Q: What does r²SCAN+rVV10 give for Pb₆S₅(101̄) surface (space group C2/m) (terminated by Pb₆S₅ over Pb₆S₅)?
A: The surface energy is 0.34 J/m2.

Q: What does r²SCAN+rVV10 give for Tl₂NpBr₆ (space group P3̄1m)?
A: The effective density of valence states at 300 K is 1.1e+19 per cm³, the distance to the next valence band of its spin is 0.37 eV and the distance to the valence top of the other spin is 0.45 eV.